Simulation summary

crystal; space group; case; theory; longest Y–X distance (X = first-shell neighbor) [Å]; volumetric strain [%]
Y2SnTe4; Cm; at 1 GPa; hybrid DFT (HSE06); 3.145; -2.935
Ir1 Y3; No. 63; at 4 GPa; DFT (r2SCAN); 2.874; -6.026